Q: What does r2SCAN meta-GGA give for Ta6W3Mo (space group P21/m)?
A: The states at Fermi level with spin-orbit coupling is 0.91 per eV per atom.

Task: estimate the r2SCAN+rVV10 result for monoclinic InCsI4 (space group P2_1/c).
Answer: elastic constant (C46) 1.4 GPa

Task: estimate the HSE06 hybrid DFT result for a F atom occupying a Se lattice site in triclinic ordered Sb2Se0.75S2.25 (space group P-1) (2i site at (0.27, 0.3, 0.29)).
Answer: transition level above valence band (+1/-1) 1.30 eV and transition level below conduction band (+1/-1) 0.38 eV

Q: What does r2SCAN meta-GGA give for hexagonal Ga3Ir2Ti3 (space group P-62m)?
A: The absorption of a small sphere in water (400 to 700 nm) is 11 μm²/μm³ and the absorption of a small sphere in water (700 to 1350 nm) is 3.2 μm²/μm³.

Task: estimate the r2SCAN+rVV10 with HSE06 band edges result for a La atom occupying a Ca lattice site in orthorhombic MgCa2As2 (space group Cmc2_1) (Wyck. 4a, frac. coords. 0 0.2 0.34, most defect-favoring growth limit).
Answer: formation energy with Fermi level in mid gap 0.11 eV

Q: What does r2SCAN meta-GGA give for rhombohedral B4C (space group R-3m)?
A: The energy above hull is 78 meV/atom, the cohesive energy is 6.52 eV/atom and the density is 2.49 g/cm³.
In experiments on it, the cohesive energy is 3020 kJ/mol and the density is 2.52 g/cm³ (rhombohedral).

Q: What does r2SCAN meta-GGA give for orthorhombic Cd3Be2STe4 (space group Imm2) (under 2 GPa pressure)?
A: The volume is 26.5 Å³ per atom.

Task: estimate the r2SCAN with HSE06 band edges result for a Ti atom occupying a Ta lattice site in wolframite-type TaInO4.
Answer: unpaired electrons (charge +3) 0.00, unpaired electrons (charge +2) 1, unpaired electrons (charge +1) 0.00, unpaired electrons (charge 0) 1 and unpaired electrons (charge -1) 0.00

Q: What does r2SCAN+rVV10 with HSE06 band edges give for antisite Te on the Hg sublattice in monoclinic HgMg2Te3 (space group Cc)?
A: The unpaired electrons (charge +2) is 0.00, the unpaired electrons (charge +1) is 1, the unpaired electrons (charge 0) is 0.00, the unpaired electrons (charge -1) is 1 and the unpaired electrons (charge -2) is 0.00.

Q: What does MACE-MPA-0 (machine-learned potential) give for tetragonal Hg3Pb2SeTe4 (space group I4mm)?
A: The energy of formation is -0.18 eV per atom.

Q: What does r2SCAN+rVV10 and r2SCAN give for monoclinic Ba2SiSe3S (space group P2_1/m)?
A: The strongest infrared line is 504 cm-1, the strongest infrared line's intensity is 460 km/mol, the total infrared intensity is 1769 km/mol and the highest polar longitudinal frequency is 528 cm-1.

Task: estimate the HSE06 hybrid DFT result for orthorhombic InV5C2 (space group Immm) (in the V5AlC2 lattice).
Answer: calculated band gap 0.00 eV

Q: What does r2SCAN meta-GGA give for rhombohedral InZr4C2 (space group R-3m)?
A: The absorption of a small sphere in water (400 to 700 nm) is 15 μm²/μm³ and the absorption of a small sphere in water (700 to 1350 nm) is 6.0 μm²/μm³.

Q: What does r2SCAN meta-GGA give for hexagonal Sn3Zr5Se (space group P6_3/mcm)?
A: The mean phonon frequency (Zr) is 156 cm-1, the mean phonon frequency (Sn) is 135 cm-1 and the mean phonon frequency (Se) is 173 cm-1.

Task: estimate the r2SCAN+U result for orthorhombic Mn2OF3 (space group Amm2).
Answer: states at the Fermi level per eV per atom of its element (Mn 3d) 0.16, states at the Fermi level per eV per atom of its element (O 2p) 0.18 and states at the Fermi level per eV per atom of its element (F 2p) 0.028

Q: What does r2SCAN+SOC give for trigonal ZrLu2N3 (space group P-3m1)?
A: The energy of formation is -2.06 eV per atom.

Q: What does r2SCAN meta-GGA give for LaPdGaGe2 (space group I-4m2)?
A: The quadrupole coupling size (Pd) is 53.4 MHz, the highest NQR line (Pd) is 16.0 MHz, the field gradient Vzz (Ga) is -6.25 ×10²¹ V/m², the field gradient's asymmetry (Ga) is 0.00, the quadrupole coupling size (Ga) is 25.9 MHz and the highest NQR line (Ga) is 12.9 MHz.

Task: estimate the r2SCAN meta-GGA result for hexagonal Al2GaC (space group P6_3/mmc).
Answer: resistivity at 300 K (a) 14 μΩ cm and resistivity at 300 K (c) 61 μΩ cm

Q: What does r2SCAN meta-GGA give for tetragonal Al8AgY2 (space group P4/mmm)?
A: The mean interband ε2 from 800 to 2500 nm is 31.

Task: estimate the r2SCAN meta-GGA result for trigonal CuCo2Ni3 (space group P-3m1).
Answer: lowest optical phonon at the zone centre (negative if imaginary) 135.7 cm⁻¹

Q: What does MACE-MPA-0 (machine-learned potential) give for orthorhombic BiAuOTe (space group Cmme)?
A: The energy of formation is -0.61 eV per atom.

Task: estimate the r2SCAN meta-GGA result for tetragonal Bi2ThCa (space group P4/mmm).
Answer: volume 34.4 Å³ per atom

Task: estimate the r2SCAN+rVV10 result for triclinic PdAgCl4 (space group P-1).
Answer: net moment 0.00 μB per atom

Q: What does r2SCAN with HSE06 band edges give for a Si atom occupying a Ge lattice site in rhombohedral Al6Ge5 (space group R-3c) (lattice site 18e (0.35, 0, 0.25), growth environment where the defect forms most readily)?
A: The formation energy with Fermi level at valence band top (charge 0) is 0.22 eV.